Na2TcI8 [C2/m] / r2SCAN+rVV10 / shortest Tc–I bond length 2.74 Å / shortest I–I distance 2.80 Å / shortest Na–I bond length 3.13 Å
HfZrAg [I4mm] / HSE06 (remark: doubtful: it includes the strain energy of another functional's geometry) / relative energy vs. the P4/nmm polymorph -3.44 meV/atom
ZnMo8O10 [I41] / r2SCAN+U / hole effective mass in the ab plane 0.69 m_e
Sr6Y2Al4O15 [C2], N_O, crystallographic site 2a located at 0, 0.5, 0 / r2SCAN with HSE06 band edges / 0–0 transition energy for electron capture starting from charge state 0 3.38 eV / E_rel (e⁻ capture at q = 0) 1.33 eV / mean energy of the phonons coupled to electron capture by a center of charge 0 60 meV / lower bound to the Huang-Rhys S factor for electron capture at a centre in charge state 0 22.3 / PL band maximum ħω_max for radiative capture of a CBM electron in charge state 0 2.05 eV
Sn2GeRuS4 [P1], temperature: 300 / Boltzmann equation in PET-MAD, on a structure that the potential relaxed and DFT didn't / mean lattice thermal conductivity κL at 300 K (BTE, machine learning potential) 8.83 W/mK / largest eigenvalue of the κl tensor at 300 K (MLIP + BTE) 9.80 W/mK / LTC in the most thermally resistive direction at 300 K from the phonon Boltzmann equation with MLIP force constants 7.55 W/mK / ratio of κL along the most conductive direction to that along the least conductive at 300 K (Boltzmann transport, ML interatomic potential) 1.30 / direction-averaged LTC in the isotopically pure limit at 300 K (MLP-based phonon BTE) 9.13 W/mK / average phonon linewidth-to-frequency ratio at 300 K from the Boltzmann transport equation with a machine-learned interatomic potential 0.70 %
MgScAu2 [P4/mmm] / PBEsol / lowest zone-centre optic mode frequency (negative when imaginary) 65.60 cm^-1 / ab-plane electron-phonon resistivity at 300 K 14.38 μΩ cm / ρc (phonon-limited, 300 K) 11.72 μΩ cm / λe-ph 0.438 / mean free path of electrons at 300 K 7.676 nm
wurtzite aluminium antimonide / r2SCAN+rVV10 / E_nonpolar − E_polar 330 meV/atom
Ca2MgSbAs [Cmc2_1] / HSE06 / calculated smallest direct gap 1.576 eV
SnSe(100) [Pnma]/cubic ZnSe(110) stack / r2SCAN+rVV10 / work of interfacial separation 0.26 J m-2 / minimum interfacial distance 3.27 Å / interface dipole potential step ΔV -0.07 eV
Ca2Ag6Ga [R-3m] / r2SCAN / bulk modulus B 70 GPa
CuCoAs2O7 [P1] / r2SCAN+U (remark: without LO-TO splitting) / ω_max(Γ) 950 cm^-1
Mg6RhPd5 [Cmmm] / r2SCAN / single-crystal elastic constant C11 176 GPa / single-crystal elastic constant C12 46.6 GPa / single-crystal elastic constant C13 102 GPa / single-crystal elastic constant C22 175 GPa / single-crystal elastic constant C23 103 GPa / single-crystal elastic constant C33 122 GPa